When LaCuAs2 (lanthanum copper arsenide) (Fmm2, no. 42) is calculated with r2SCAN, the first-neighbor distance r(Cu–As) is 2.49 Å, the smallest arsenic–arsenic separation d_min is 2.51 Å and the first-neighbor distance r(La–As) is 3.09 Å.
We ran r2SCAN+rVV10 on Ba3Au2Sb2 (barium gold antimonide) (C2/m, no. 12) and found that its barium 5d density of states at the Fermi energy per eV per barium atom is 0.46, its gold 5d density of states at the Fermi energy per eV per gold atom is 0.056, its antimony 5s density of states at the Fermi energy per eV per antimony atom is 0.044 and its antimony 5p density of states at the Fermi energy per eV per antimony atom is 0.70.
When LiSc2SbO6 (R3, no. 146) is calculated with r2SCAN, the average electron effective mass is 0.83 m_e.
We ran r2SCAN on intermetallic Ta6FeGa2 (P-62m, no. 189) and found that its elastic tensor component C11 is 338 GPa, its elastic tensor component C12 is 123 GPa, its elastic tensor component C13 is 155 GPa, its elastic tensor component C33 is 291 GPa and its elastic tensor component C44 is 118 GPa.
When MnGe2Cl6 (C2/m, no. 12) is calculated with r2SCAN+U+rVV10, the average electron effective mass is 0.67 m_e.
We ran r2SCAN on intermetallic Sc8Co2Bi (C2/m, no. 12) and found that its total DOS at the Fermi energy calculated with SOC is 0.75 per eV per atom.
When Na5AuO4 (sodium gold oxide) (C2/m, no. 12) (T/K = 300) is calculated with r2SCAN, the percentage ratio of third-order to harmonic forces under classical thermal sampling is 21, the four-phonon share of heat-carrying phonon scattering in per cent is 8 and the coherence contribution to lattice thermal conductivity in percent is 4.
We ran r2SCAN on intermetallic Ir2AgGa2 (P4/mbm, no. 127) and found that its enthalpy of formation is -0.27 eV atom⁻¹.